DFT results

Task: estimate the r2SCAN+rVV10 shifted to the HSE06 gap result for K2PtCl6-type Tl₂ZrCl₆.
Answer: refractive index at long wavelengths 2.01, electronic permittivity 4.02, refractive index at 589 nm 2.06, Abbe number 24, onset of direct absorption at 1 per μm 4.83 eV and theoretical onset above band gap 0.31 eV

Q: What does r2SCAN shifted to the HSE06 gap give for orthorhombic Na₂IrH₅ in Pnma, orthorhombic?
A: The refractive index at long wavelengths is 2.01, the electronic permittivity is 4.02, the refractive index at 589 nm is 2.07, the birefringence at long wavelengths is 0.045, the birefringence at 589 nm is 0.056 and the Abbe number is 22.

Q: What does r2SCAN+rVV10 shifted to the HSE06 gap give for monoclinic Cs₂YScTe₄ in P2/m, monoclinic?
A: The refractive index at long wavelengths is 2.55, the electronic permittivity is 6.49, the refractive index at 589 nm is 2.96, the birefringence at long wavelengths is 0.139, the birefringence at 589 nm is 0.329 and the onset of direct absorption at 1 per μm is 2.38 eV.

Task: estimate the r2SCAN+rVV10 shifted to the HSE06 gap result for orthorhombic Rb₂AuNbS₄ in Fddd, orthorhombic.
Answer: refractive index at long wavelengths 2.29, electronic permittivity 5.25, refractive index at 589 nm 2.50, birefringence at long wavelengths 0.169, birefringence at 589 nm 0.175 and onset of direct absorption at 1 per μm 2.57 eV

Q: What does r2SCAN+rVV10 shifted to the HSE06 gap give for triclinic Sb₂XeF₁₄ in P-1, triclinic?
A: The refractive index at long wavelengths is 1.55, the electronic permittivity is 2.39, the refractive index at 589 nm is 1.56, the birefringence at long wavelengths is 0.164, the birefringence at 589 nm is 0.175 and the Abbe number is 44.

Task: estimate the r2SCAN shifted to the HSE06 gap result for trigonal CaGaSnH in P3m1, trigonal.
Answer: refractive index at long wavelengths 3.71, electronic permittivity 13.8, refractive index at 589 nm 4.92, birefringence at long wavelengths 0.586, birefringence at 589 nm 1.080 and onset of direct absorption at 1 per μm 1.58 eV

Q: What does r2SCAN+rVV10 shifted to the HSE06 gap give for C12H16N2O in P-1?
A: The refractive index at long wavelengths is 1.74, the electronic permittivity is 3.04, the refractive index at 589 nm is 1.79, the birefringence at long wavelengths is 0.253, the birefringence at 589 nm is 0.302 and the Abbe number is 18.

Task: estimate the r2SCAN+rVV10 shifted to the HSE06 gap result for C8H14O4 in P1.
Answer: refractive index at long wavelengths 1.57, electronic permittivity 2.47, refractive index at 589 nm 1.58, birefringence at long wavelengths 0.067, birefringence at 589 nm 0.070 and Abbe number 73